DFT results

At the DD-RSH-CAM level, a V(H) center in HfK2H6 (space group P-62m) (site 3g at 0.69 0 0.5) shows a donor level (1+/0) above Ev of 3.53 eV, a donor level (1+/0) below Ec of 2.60 eV, an acceptor level (0/1-) above Ev of 5.42 eV and an acceptor level (0/1-) below Ec of 0.71 eV.
According to HSE06 with spin-orbit coupling where it matters, averaged at 300 K, In3ClF2 (space group R3) (carriers: holes) has an average hole effective mass (HSE06) of 0.92 m_e.
According to r2SCAN shifted to the HSE06 gap, TiNa2PoO6 (space group R3) has an index of refraction at 589 nm for light polarized perpendicular to the c-axis of 2.31 and a nc(589 nm) of 1.97.
According to DFT-r2SCAN, brown phase CuNd2BaO5 (at 300 K) has a median mean free path Λ of thermal energy carriers of 17 nm, a median velocity of the phonons responsible for heat conduction of 2.5 km/s and a median τph (heat carriers) of 6.6 ps.
According to DFT-r2SCAN, CaBaF4 (space group I41/amd) has a rigidity modulus of 28.6 GPa, a Young's modulus of 75.7 GPa, a ν of 0.33, a density of 4.26 g/cm^3, an inverse volume compressibility of 71.9 GPa and a Ranganathan–Ostoja-Starzewski anisotropy index of 0.20.
According to DFT-r2SCAN, CaAl4S7 (space group Pmn21) has a hull distance of 67 meV per atom, a cohesion energy of 4.50 eV per atom and a density of 2.21 g/cm^3.
According to r2SCAN and r2SCAN+rVV10, AsSe2 (space group C2) has a total (electronic + ionic) dielectric constant of 14.
According to DFT-r2SCAN, the (001) surface plane of IrGa2O6 (space group P21212) has a surface IP of 6.2 eV.
According to DFT-r2SCAN, VTlK2Se4 (space group I-42m) (+2% uniaxial strain along [001], other dimensions held) has a lowest zone-center optical phonon frequency (negative if imaginary) of 41.32 1/cm.
At the SOGGA level, ZnNiNa2O4 (space group P2/m) (+2.4% uniaxial strain along [100]) shows an electronic density of states near the Fermi level (within about 0.2 eV) of 0.361 states/eV per atom, an E_strain of 2.902 meV per atom and a tension-positive uniaxial stress of 4.050 GPa.
According to DFT-HSE06, the inner-shell 1s electrons of O atoms in calcium ferrite-type In2SrO4 has a binding energy relative to the valence band maximum of 526.26 eV.
At the r2SCAN with HSE06 band edges level, a Vac(O) center in monoclinic VLaO4 (site 4e at 0.39 0.22 0.12) (remark: further charges may be stable) shows a 0–0 transition energy for hole capture starting from charge state +1 of 3.35 eV, a lattice relaxation energy for hole capture by the +1 charge state of 0.88 eV, a mean phonon energy Eph for capture of a hole by the +1 charge state of 77 meV, a lower-bound Huang-Rhys factor for capture of a hole by the defect with charge +1 of 11.4, a classical energy barrier for hole capture by multiphonon emission at charge +1 of 1.72 eV and an emission peak energy for radiative hole capture in charge state +1 of 2.46 eV.
According to DFT-r2SCAN, PdAl4Si (space group I41/amd) has a rigidity modulus of 46.9 GPa, a Young's modulus of 122 GPa, a ν of 0.30, a density of 3.86 g/cm^3, an inverse volume compressibility of 102 GPa and a Ranganathan–Ostoja-Starzewski anisotropy index of 1.0.
According to r2SCAN+rVV10, MoxW1−xTe2 (x = 0.75)/MoSTe bilayer has an interfacial binding energy (Eb) of 17.45 meV/Å^2, an interlayer distance of 3.94 angstrom and an interface dipole (ID) of 0.046 eV.
At the r2SCAN+U level, CoZnO3 (space group P-1) shows a hull distance of 142 meV per atom and a density of 6.05 g/cm^3.
At the DFT-r2SCAN level, Ba2B6O13H4 (space group P21) shows an electron density-of-states effective mass of 0.61 m_e, an effective conduction band density of states (300 K) of 1.2e+19 per cm³, an energy distance from the lowest conduction band to the next of 0.47 eV, a hole effective mass of 24 m_e, a hole DOS effective mass of 14 m_e and an effective density of states for holes at T = 300 K of 1.4e+21 per cm³.